compound & symmetry & method & result \\
\hline
alpha-YAl3 & - & r²SCAN & unit cell volume (Z = 2) 157.0 Å³; volume per atom 19.63 Å³ \\
In1 S2 Sc1 & R-3m, #166 & HSE & conventional cell volume (hexagonal axes, Z = 3) 273.3 Å³ \\
Bi1 Cl1 Se1 & Cmc21, #36 & DFT-LDA & unit-cell volume (12 atoms) 332.8 Å³; volume per atom 27.73 Å³ \\
Al1 Ir2 Zn1 & I4/mmm, #139 & SevenNet-l3i5 (machine-learned potential) & conventional cell volume (Z = 2) 110.8 Å³ \\
hexagonal antiperovskite Ba3NSb & - & PET-OMat-S (machine-learned potential) & cell volume (Z = 2) 346.4 Å³ \\
F6 Fe2 Ni1 & C2/m, #12 & r2SCAN+U & unit cell volume 200.9 Å³; number of atoms in the cell 18; volume per atom 11.16 Å³ \\
CuS & R3m & GGA-PBEsol & unit-cell volume (hexagonal axes) 292.9 Å³; number of atoms in the cell 18 \\
Al1 Cu1 Ni3 Ta1 Zn2 & P4/nmm, #129 & r²SCAN & cell volume V 201.3 Å³; number of formula units Z 2 \\
Al4 P3 Sb1 & I-42m, #121 & GGA-PBEsol & cell volume V (16 atoms) 356.8 Å³ \\
Sr3AsP2 & P-62m & HSE & cell volume (Z = 2) 351.1 Å³ \\
skutterudite EuRu4Sb12 & - & B3LYP & cell volume 846.3 Å³; number of formula units Z 2 \\
Ca5 Ge4 & Pnma, #62 & r²SCAN & conventional cell volume 941.4 Å³; number of atoms in the cell 36 \\